Boltzmann equation in r²SCAN run on In2AsP in I-42d, no. 122, temperature: 600 finished: orientation-averaged phonon thermal conductivity at 600 K from r²SCAN Boltzmann transport calculations = 14.95 W m⁻¹ K⁻¹, lowest directional κL at 600 K (r2SCAN, phonon BTE) = 14.94 W m⁻¹ K⁻¹, ratio of largest to smallest principal lattice thermal conductivity at 600 K from the phonon Boltzmann equation at the r²SCAN level = 1.00, average phonon broadening relative to mode frequency at 600 K from the BTE with the r2SCAN functional = 2.02 %, relative coherence contribution to the lattice thermal conductivity at 600 K (BTE, r2SCAN) = 1.42 %